Computed values

BaPSc [#129] / r²SCAN+rVV10 / layer thickness between outermost atomic planes 6.21 angstrom / single-layer strain on separation from the parent crystal -0.7 % / interlayer d-spacing of the bulk 10.32 angstrom / distance of closest approach between atoms of different layers 4.99 angstrom
Se3TeZr2 [#9] / r²SCAN+rVV10 / layer thickness between outermost atomic planes 3.39 angstrom / single-layer strain on separation from the parent crystal 0.0 % / interlayer d-spacing of the bulk 6.57 angstrom / distance of closest approach between atoms of different layers 3.88 angstrom
MnSe5 [#10] / r²SCAN+rVV10 / layer thickness between outermost atomic planes 2.98 angstrom / single-layer strain on separation from the parent crystal -0.5 % / interlayer d-spacing of the bulk 5.90 angstrom / distance of closest approach between atoms of different layers 3.56 angstrom